Calculated properties

[r²SCAN+rVV10] Bi3Pd4MgBa2 (space group P-4m2): density = 8.90 g/cm³
[DFT (r2SCAN)] non-crystalline Co85B15 (remark: a learned potential made the glass): density = 8.528 g/cm³, mean coordination = 12.31, mean bond length = 2.431 Å, formation energy = 0.063 eV/atom